Q: What does PBE give for a (110)-oriented surface of Sn₂GeSi (space group C2/m, #12) (slab thickness 18.3 Å, H-passivated)?
A: The surface energy relative to the bulk and H2 molecules is 0.415 J/m².